Q: What does r²SCAN+rVV10 give for monoclinic OF<sub>7</sub>P [Pm]?
A: The ΔE<sub>f</sub> is -1.88 eV atom⁻¹.